* CuO2 [P42/mnm]: LDA mean density of states in a window of roughly ±0.2 eV centred on EF 0.976 states/eV per atom, total energy with respect to the Cmcm structure 11.21 meV per atom